Simulation summary

Nb-Ag compound Nb4Ag3 (P6/mmm, #191)
functional: DFT-LDA
unit cell volume (Z = 1): 118.0 Å³

Lu-Ir compound Lu5Ir2 (C2/c, #15)
functional: DFT (r2SCAN)
conventional cell volume (28 atoms): 675.6 Å³